* MgCu2-type SrAl₂: PET-OMAD-S (machine-learned potential) lowest zone-centre optic mode frequency (negative when imaginary) 127.2 cm⁻¹, orientation-averaged linear thermal expansion coefficient αL(300 K) 19.75 ×10⁻⁶ K⁻¹, Gruneisen gamma at room temperature 1.702, heat capacity at room temperature under constant pressure 73.02 J/(mol K), entropy at 298.15 K 99.51 J/(mol K)
* CsBi2CuS4 in Cmcm, element: Cu: PBEsol, harmonic, at constant volume isochoric heat capacity at T = 298 K from harmonic lattice dynamics (DFT-PBEsol) 190.4 J/(mol K)